ωB97X gives Cs substituting for K in KIBr6 in C2/m (1 in 4) a calculated max. energy gap near EF of 5.991 eV and a calculated gap between the highest occupied and lowest unoccupied levels of 5.991 eV.
r²SCAN gives Sr substituting for Ba in Ba4O3 in P-43m (1 in 16) a calculated max. energy gap near EF of 1.238 eV and a calculated gap between the highest occupied and lowest unoccupied levels of 0.298 eV.
OFR2 predicts that S incorporated on the O sublattice (S_O) in ilmenite cadmium metastannate (site fraction 1/24) has a calculated max. energy gap near EF of 0.872 eV and a calculated gap between the highest occupied and lowest unoccupied levels of 0.872 eV. In the lab, undoped CdSnO3 (ilmenite, R-3) shows a band gap of 3.07 eV.
revTPSS predicts that a neutral Se-on-Sn antisite in SnPt2S4Se2 in P3m1 (36-atom cell) has a calculated max. energy gap near EF of 0.680 eV and a calculated gap between the highest occupied and lowest unoccupied levels of 0.680 eV.